{"compound": "non-crystalline (B2O3)0.37(SiO2)0.63", "method": "r2SCAN+rVV10", "remark": "a learned potential made the glass", "phonon entropy Sph (T = 300 K) [k_B per atom]": 1.68, "zero-point energy (ZPE) [meV/atom]": 118}
{"compound": "amorphous Hf33Al29La25Zr13 oxide", "method": "r2SCAN+rVV10", "remark": "a learned potential made the glass", "phonon entropy Sph (T = 300 K) [k_B per atom]": 2.39, "zero-point energy (ZPE) [meV/atom]": 69.6}
{"compound": "amorphous Si at 2.378 g/cm³", "method": "r2SCAN+rVV10", "remark": "a learned potential made the glass", "phonon entropy Sph (T = 300 K) [k_B per atom]": 2.45, "zero-point energy (ZPE) [meV/atom]": 59.6}
{"compound": "non-crystalline (Al2O3)0.504(SiO2)0.406(ZrO2)0.09", "method": "r2SCAN+rVV10", "remark": "a learned potential made the glass", "phonon entropy Sph (T = 300 K) [k_B per atom]": 1.62, "zero-point energy (ZPE) [meV/atom]": 93.7}
{"compound": "non-crystalline Ge6Sb45Se49 (at.%)", "method": "r2SCAN+rVV10", "remark": "a learned potential made the glass", "phonon entropy Sph (T = 300 K) [k_B per atom]": 5.41, "zero-point energy (ZPE) [meV/atom]": 21.9}
{"compound": "amorphous Sn52Ge28W20 oxide", "method": "r2SCAN+rVV10", "remark": "a learned potential made the glass", "phonon entropy Sph (T = 300 K) [k_B per atom]": 2.37, "zero-point energy (ZPE) [meV/atom]": 73.6}
{"compound": "amorphous Hf60Al16Zr16La8 oxide", "method": "r2SCAN+rVV10", "remark": "a learned potential made the glass", "phonon entropy Sph (T = 300 K) [k_B per atom]": 2.36, "zero-point energy (ZPE) [meV/atom]": 69.5}
{"compound": "amorphous Sb23Te77", "method": "r2SCAN+rVV10", "remark": "a learned potential made the glass", "phonon entropy Sph (T = 300 K) [k_B per atom]": 6.18, "zero-point energy (ZPE) [meV/atom]": 16.1}
{"compound": "non-crystalline TiO2–SiO2 (89 mol% TiO2, 11 mol% SiO2)", "method": "r2SCAN+rVV10", "remark": "a learned potential made the glass", "phonon entropy Sph (T = 300 K) [k_B per atom]": 2.01, "zero-point energy (ZPE) [meV/atom]": 78.2}
{"compound": "non-crystalline Ge25Sb15Se60 (at.%)", "method": "r2SCAN+rVV10", "remark": "a learned potential made the glass", "phonon entropy Sph (T = 300 K) [k_B per atom]": 5.02, "zero-point energy (ZPE) [meV/atom]": 25.7}
{"compound": "non-crystalline (Al2O3)0.426(SiO2)0.45(Na2O)0.124", "method": "r2SCAN+rVV10", "remark": "a learned potential made the glass", "phonon entropy Sph (T = 300 K) [k_B per atom]": 1.80, "zero-point energy (ZPE) [meV/atom]": 91.6}
{"compound": "amorphous Ge48Se52", "method": "r2SCAN+rVV10", "remark": "a learned potential made the glass", "phonon entropy Sph (T = 300 K) [k_B per atom]": 4.82, "zero-point energy (ZPE) [meV/atom]": 26.3}